DFT results

| compound | symmetry | case | functional | result |
|---|---|---|---|---|
| Pd7In | I4/mmm | -3% uniaxial strain along [001] | PBEsol | density of states within about 0.2 eV of the Fermi level 1.283 states/eV per atom; uniaxial stress, positive in tension -2.317 GPa |
| EuIrSi3 | I4mm, tetragonal | (001) slab, top layer a half layer of Eu, then Ir | r2SCAN | work function 2.55 eV |
| SmMo6S8 | R-3, rhombohedral | - | r2SCAN | absorption of a small sphere in water (400 to 700 nm) 7.8 μm²/μm³; absorption of a small sphere in water (700 to 1350 nm) 1.2 μm²/μm³ |
| Sr3Ni3Ga4 | R3m, rhombohedral | - | r2SCAN | plasma frequency 1.21 eV; rms Fermi velocity 2.23 ×10⁵ m/s; resistivity times mean free path 81.9 ×10⁻¹⁶ Ω m²; lowest plasma frequency 1.16 eV; highest plasma frequency 1.24 eV; resistivity times mean free path along best axis 78.8 ×10⁻¹⁶ Ω m² |
| AgNb3O8 | Ibam | holes | HSE06 with spin–orbit coupling | highest power factor over relaxation time (300 K) 17 ×10¹⁰ W/(m K² s); highest power factor over relaxation time (600 K) 26 ×10¹⁰ W/(m K² s); highest power factor over relaxation time (900 K) 25 ×10¹⁰ W/(m K² s) |
| Rb2YGaSi4O12 | C2/c, monoclinic | - | r2SCAN | energy above hull 0.0 meV/atom; cohesive energy 6.02 eV/atom; density 3.46 g/cm³ |
| Ta3In | Pm-3n | - | PBEsol | density 14.99 g/cm³; energy above competing phases 104 meV/atom; states at Fermi level 1.63 per eV per atom |
| WPd12Zn3 | P4/mmm, tetragonal | - | r2SCAN | mean interband ε2 from 800 to 2500 nm 60 |
| MnNi9Cu2 | P4/mmm, tetragonal | - | r²SCAN with spin–orbit coupling | spin magnetisation 0.81 T |
| Y2Pt5B | Cm, monoclinic | - | r2SCAN | bulk modulus 153 GPa |
| Y4Mn5ZrO15 | P1 | - | r²SCAN+U | nearest neighbours (Mn–O) 1.86 Å; nearest neighbours (Zr–O) 2.06 Å; nearest neighbours (Y–O) 2.21 Å |
| BaSc4Zn5 | P4/mmm, tetragonal | - | r2SCAN | absorption of a small sphere in water (400 to 700 nm) 19 μm²/μm³; absorption of a small sphere in water (700 to 1350 nm) 7.3 μm²/μm³ |
| Zn2P2Se6 | R-3 | - | r²SCAN with spin–orbit coupling | undoped Seebeck coefficient with scattering by density of states (900 K) -915 μV/K |
| HfVCl6 | P-31c | - | r²SCAN+U+rVV10 | distance to the next valence band of its spin 0.00 eV |
| CaYCuTeSe2 | Cmcm, orthorhombic | lithium dopant on a calcium site, in the growth that favours it most | r²SCAN+rVV10 with HSE06 band edges | formation energy with Fermi level at valence band top (charge 0) 0.82 eV; formation energy with Fermi level at valence band top (charge -1) 0.85 eV |
| RbCdInI6 | P312, trigonal | - | r²SCAN+D3(BJ)-ATM | lowest optical phonon at the zone centre (negative if imaginary) 27.70 cm⁻¹; mean electronic relative permittivity 3.816; long-wavelength refractive index (mean over directions) 1.954 |